formula & space group & case & theory & result \\
\hline
BaMg10Au2 & Fmmm & - & r2SCAN meta-GGA & L* value 90; CIE a* -1; CIE b* 2; CIELAB chroma 2 \\
chalcopyrite cadmium tin diarsenide & - & +3% biaxial strain parallel to (001) & PET-OMat-S (machine-learned potential) & strain energy per atom 9.477 meV per atom; avg. in-plane stress (+ = tension) 1.782 GPa \\